Simulation summary

| Crystal | Symmetry | Functional | Remark | Result |
|---|---|---|---|---|
| TaScB4 | Pmmm | GGA-PBE | doubtful: it includes the strain energy of another functional's geometry | energy of formation -0.89 eV/atom |
| Sr3As2O2Te4 | C2 | r²SCAN+rVV10 | - | energy of formation -1.52 eV/atom |
| PbAu3 | Pm-3m | vdW-DF | - | lowest optical phonon at the zone centre (negative if imaginary) 47.27 cm⁻¹ |
| ZrSiSb | P4/nmm | GGA-PBE | - | density 6.51 g/cm³; energy above competing phases 32 meV/atom; cohesive energy 5.08 eV/atom; states at Fermi level 0.36 per eV per atom |